When LaMgPH₂ [P4mm] is calculated with r2SCAN shifted to the HSE06 gap, the refractive index for 589 nm light polarised normal to the c axis is 3.55 and the refractive index n in the crystallographic c direction at λ = 589 nm is 2.79.
When CuClF10 [P21/c] is calculated with r2SCAN+rVV10 shifted to the HSE06 gap, the n(589 nm) at 39° from c is 2.65, the index of refraction at 589 nm along a principal axis tilted 31° from a is 2.39 and the real part of the refractive index for E ∥ b at 589 nm is 2.64.
When Cs₃AuS₂ [R-3c] is calculated with r2SCAN+rVV10 shifted to the HSE06 gap, the refractive index for 589 nm light polarised normal to the c axis is 1.93 and the refractive index n in the crystallographic c direction at λ = 589 nm is 2.22.
When Rb₂CdTiS₄ [Pmmn] is calculated with r2SCAN+rVV10 shifted to the HSE06 gap, the refractive index na at 589 nm is 2.24, the real part of the refractive index for E ∥ b at 589 nm is 2.27 and the refractive index n in the crystallographic c direction at λ = 589 nm is 2.22.
When SrYO(BO₃) [Pnma] is calculated with r2SCAN shifted to the HSE06 gap, the refractive index na at 589 nm is 1.76, the real part of the refractive index for E ∥ b at 589 nm is 1.74 and the refractive index n in the crystallographic c direction at λ = 589 nm is 1.77.
We ran r2SCAN+rVV10 shifted to the HSE06 gap on Sr₂P₇Cl [C2/c] and found that its refractive index at 589 nm normal to the bc plane is 2.83, its real part of the refractive index for E ∥ b at 589 nm is 2.85 and its refractive index n in the crystallographic c direction at λ = 589 nm is 2.94.
We ran r2SCAN+U shifted to the HSE06 gap on MnGe₂F₆ [P2₁/c] and found that its real part of the refractive index for E ∥ b at 589 nm is 1.58, its index of refraction at 589 nm along a principal axis tilted 10° from a is 1.59 and its index of refraction at 589 nm almost perpendicular to the ab-plane is 1.70.
We ran r2SCAN+rVV10 shifted to the HSE06 gap on La₂Te₂S [Ibam] and found that its refractive index na at 589 nm is 3.03, its real part of the refractive index for E ∥ b at 589 nm is 3.43 and its refractive index n in the crystallographic c direction at λ = 589 nm is 3.16.
When DyErGeCl₂ [P3m1] is calculated with r2SCAN+rVV10 shifted to the HSE06 gap, the refractive index for 589 nm light polarised normal to the c axis is 2.21 and the refractive index n in the crystallographic c direction at λ = 589 nm is 3.15.
When BaAg₂MnBr₈ [P-1] is calculated with r2SCAN+U+rVV10 shifted to the HSE06 gap, the index of refraction at 589 nm along a principal axis tilted 34° from a is 1.19, the n(589 nm) at 46° from c is 1.63 and the refractive index at 589 nm in a direction 35° from the b axis is 2.66.
We ran r2SCAN+rVV10 shifted to the HSE06 gap on C15H10ClFO2S [P-1] and found that its index of refraction at 589 nm along a principal axis tilted 19° from a is 1.60, its refractive index at 589 nm in a direction 25° from the b axis is 1.96 and its n(589 nm) at 19° from c is 2.37.
We ran r2SCAN shifted to the HSE06 gap on AgCd₂AlS₄ [I-42m] and found that its refractive index for 589 nm light polarised normal to the c axis is 2.39 and its refractive index n in the crystallographic c direction at λ = 589 nm is 2.38.
We ran r2SCAN+rVV10 shifted to the HSE06 gap on K₄Sn₃Se₈ [Ccce] and found that its refractive index na at 589 nm is 2.50, its real part of the refractive index for E ∥ b at 589 nm is 2.75 and its refractive index n in the crystallographic c direction at λ = 589 nm is 2.50.
When Gd₂VO₄(AsO₄) [I-4m2] is calculated with r2SCAN shifted to the HSE06 gap, the refractive index for 589 nm light polarised normal to the c axis is 1.92 and the refractive index n in the crystallographic c direction at λ = 589 nm is 2.06.
We ran r2SCAN+rVV10 shifted to the HSE06 gap on MoH2Br8 [C2/m] and found that its index of refraction at 589 nm along a principal axis tilted 16° from a is 1.80, its real part of the refractive index for E ∥ b at 589 nm is 1.54 and its n(589 nm) at 57° from c is 2.70.
When ThNBr [P4/nmm] is calculated with r2SCAN+rVV10 shifted to the HSE06 gap, the refractive index for 589 nm light polarised normal to the c axis is 2.47 and the refractive index n in the crystallographic c direction at λ = 589 nm is 2.40.
We ran r2SCAN shifted to the HSE06 gap + SOC on BiGaS3 [Ama2] and found that its refractive index na at 589 nm is 3.31, its real part of the refractive index for E ∥ b at 589 nm is 3.23 and its refractive index n in the crystallographic c direction at λ = 589 nm is 3.18.
When KRhCdH₆ [P312] is calculated with r2SCAN shifted to the HSE06 gap, the refractive index for 589 nm light polarised normal to the c axis is 2.03 and the refractive index n in the crystallographic c direction at λ = 589 nm is 1.83.
When Na2CaNpCl8 [P2/m] is calculated with r2SCAN+rVV10 shifted to the HSE06 gap, the index of refraction at 589 nm along a principal axis tilted 36° from a is 1.72, the real part of the refractive index for E ∥ b at 589 nm is 1.75 and the n(589 nm) at 39° from c is 1.76.
When Mn₃FeO₈ [R-3m] is calculated with r2SCAN+U+rVV10 shifted to the HSE06 gap, the refractive index for 589 nm light polarised normal to the c axis is 2.87 and the refractive index n in the crystallographic c direction at λ = 589 nm is 2.27.
We ran r2SCAN shifted to the HSE06 gap on MgTiNi₂Sb₂ [I-42d] and found that its refractive index for 589 nm light polarised normal to the c axis is 4.69 and its refractive index n in the crystallographic c direction at λ = 589 nm is 4.00.
We ran r2SCAN shifted to the HSE06 gap + SOC on CsLiZnTe2 [I-4m2] and found that its refractive index for 589 nm light polarised normal to the c axis is 2.63 and its refractive index n in the crystallographic c direction at λ = 589 nm is 2.54.
When Sr3Ga2S6 [C2/c] is calculated with r2SCAN shifted to the HSE06 gap, the n(589 nm) at 4° from c is 2.22, the real part of the refractive index for E ∥ b at 589 nm is 2.26 and the refractive index n for 589 nm light polarised nearly normal to the b–c plane is 2.29.
When Ca₃Ti₅O₁₂ [C2/c] is calculated with r2SCAN+U shifted to the HSE06 gap, the index of refraction at 589 nm along a principal axis tilted 55° from a is 2.13, the n(589 nm) at 20° from c is 2.17 and the real part of the refractive index for E ∥ b at 589 nm is 2.17.
We ran r2SCAN shifted to the HSE06 gap on Tl₄CdV₅O₁₅Cl [P4] and found that its refractive index for 589 nm light polarised normal to the c axis is 2.15 and its refractive index n in the crystallographic c direction at λ = 589 nm is 2.18.
When Ba₂OSe [Pnma] is calculated with r2SCAN+rVV10 shifted to the HSE06 gap, the refractive index na at 589 nm is 2.11, the real part of the refractive index for E ∥ b at 589 nm is 2.14 and the refractive index n in the crystallographic c direction at λ = 589 nm is 2.18.
We ran r2SCAN shifted to the HSE06 gap on RbNa₂PdO₂ [Pnnm] and found that its refractive index na at 589 nm is 2.06, its real part of the refractive index for E ∥ b at 589 nm is 1.99 and its refractive index n in the crystallographic c direction at λ = 589 nm is 1.96.
We ran r2SCAN+rVV10 shifted to the HSE06 gap on NaMgPSO₃·9H₂O [P2₁] and found that its index of refraction at 589 nm along a principal axis tilted 19° from a is 1.54, its n(589 nm) at 39° from c is 1.55 and its real part of the refractive index for E ∥ b at 589 nm is 1.57.
When BaMoTeO5F2 [P21/c] is calculated with r2SCAN shifted to the HSE06 gap, the index of refraction at 589 nm along a principal axis tilted 9° from a is 1.97, the real part of the refractive index for E ∥ b at 589 nm is 2.07 and the index of refraction at 589 nm almost perpendicular to the ab-plane is 2.12.
When Na2LaInCl6 [R3] is calculated with r2SCAN+rVV10 shifted to the HSE06 gap, the refractive index for 589 nm light polarised normal to the c axis is 1.81 and the refractive index n in the crystallographic c direction at λ = 589 nm is 1.79.
We ran r2SCAN shifted to the HSE06 gap on Ba₃MgRu₂O₉ [P-3m1] and found that its refractive index for 589 nm light polarised normal to the c axis is 2.72 and its refractive index n in the crystallographic c direction at λ = 589 nm is 2.78.
We ran r2SCAN shifted to the HSE06 gap on Sr₂CuO₂I [R-3m] and found that its refractive index for 589 nm light polarised normal to the c axis is 1.97 and its refractive index n in the crystallographic c direction at λ = 589 nm is 1.92.